crystal	space group	functional	result
Mg2NiPt	I4/mmm	r2SCAN meta-GGA	bare conduction-electron plasma energy Ep 6.27 eV; lowest unscreened intraband plasma energy over electric-field directions 5.67 eV; lowest plasmon frequency 14.24 eV; plasmonic figure of merit −ε′/ε″ at 633 nm 0.56; opaque-surface solar absorptance α_sol 32 %; luminous transmittance T_lum for a 10 nm thin film 29 %
Ga₅IrY₃	P-62m	r2SCAN meta-GGA	bare conduction-electron plasma energy Ep 3.11 eV; lowest unscreened intraband plasma energy over electric-field directions 2.97 eV; lowest plasmon frequency 14.48 eV; opaque-surface solar absorptance α_sol 49 %; luminous transmittance T_lum for a 10 nm thin film 19 %; hyperbolic bandwidth 0.00 eV
LaYBiAs	R3m	r2SCAN+rVV10	bare conduction-electron plasma energy Ep 1.72 eV; lowest unscreened intraband plasma energy over electric-field directions 1.63 eV; lowest plasmon frequency 14.89 eV; opaque-surface solar absorptance α_sol 61 %; luminous transmittance T_lum for a 10 nm thin film 42 %; hyperbolic bandwidth 0.00 eV
VFeCoIr	Pmmm	r2SCAN meta-GGA	bare conduction-electron plasma energy Ep 4.89 eV; lowest unscreened intraband plasma energy over electric-field directions 4.35 eV; lowest plasmon frequency 21.59 eV; opaque-surface solar absorptance α_sol 36 %; luminous transmittance T_lum for a 10 nm thin film 8 %; hyperbolic bandwidth 0.00 eV
BeIrAcN	P4/nmm	r2SCAN meta-GGA	bare conduction-electron plasma energy Ep 4.92 eV; lowest unscreened intraband plasma energy over electric-field directions 0.86 eV; lowest plasmon frequency 12.26 eV; opaque-surface solar absorptance α_sol 42 %; luminous transmittance T_lum for a 10 nm thin film 42 %; hyperbolic bandwidth 1.59 eV
AlSc₂Ge₂	P4/mbm	r2SCAN meta-GGA	bare conduction-electron plasma energy Ep 3.05 eV; lowest unscreened intraband plasma energy over electric-field directions 2.91 eV; lowest plasmon frequency 16.49 eV; opaque-surface solar absorptance α_sol 47 %; luminous transmittance T_lum for a 10 nm thin film 17 %; hyperbolic bandwidth 0.00 eV
BiAlGa	P2₁/m	r2SCAN meta-GGA	bare conduction-electron plasma energy Ep 6.94 eV; lowest unscreened intraband plasma energy over electric-field directions 5.52 eV; lowest plasmon frequency 14.25 eV; plasmonic figure of merit −ε′/ε″ at 633 nm 0.87; opaque-surface solar absorptance α_sol 23 %; luminous transmittance T_lum for a 10 nm thin film 16 %
Ca2IrPdN	P4/mmm	r2SCAN meta-GGA	bare conduction-electron plasma energy Ep 4.58 eV; lowest unscreened intraband plasma energy over electric-field directions 2.60 eV; lowest plasmon frequency 11.64 eV; plasmonic figure of merit −ε′/ε″ at 633 nm 0.45; opaque-surface solar absorptance α_sol 38 %; luminous transmittance T_lum for a 10 nm thin film 35 %
Rh5Zn2InB2	P4/mbm	r2SCAN meta-GGA	bare conduction-electron plasma energy Ep 4.15 eV; lowest unscreened intraband plasma energy over electric-field directions 3.16 eV; lowest plasmon frequency 15.45 eV; opaque-surface solar absorptance α_sol 44 %; luminous transmittance T_lum for a 10 nm thin film 27 %; hyperbolic bandwidth 0.00 eV
Cu₂Si	Immm	r2SCAN meta-GGA	bare conduction-electron plasma energy Ep 7.37 eV; lowest unscreened intraband plasma energy over electric-field directions 5.67 eV; plasmonic figure of merit −ε′/ε″ at 633 nm 0.82; opaque-surface solar absorptance α_sol 26 %; luminous transmittance T_lum for a 10 nm thin film 26 %; hyperbolic bandwidth 0.00 eV
ZnWTi₂	P4/mmm	r2SCAN meta-GGA	bare conduction-electron plasma energy Ep 4.54 eV; lowest unscreened intraband plasma energy over electric-field directions 3.90 eV; lowest plasmon frequency 6.27 eV; opaque-surface solar absorptance α_sol 40 %; luminous transmittance T_lum for a 10 nm thin film 15 %; hyperbolic bandwidth 0.00 eV
Au₂Ag₃La₃	P-62m	r2SCAN meta-GGA	bare conduction-electron plasma energy Ep 3.57 eV; lowest unscreened intraband plasma energy over electric-field directions 3.50 eV; lowest plasmon frequency 11.10 eV; plasmonic figure of merit −ε′/ε″ at 633 nm 0.41; opaque-surface solar absorptance α_sol 39 %; luminous transmittance T_lum for a 10 nm thin film 37 %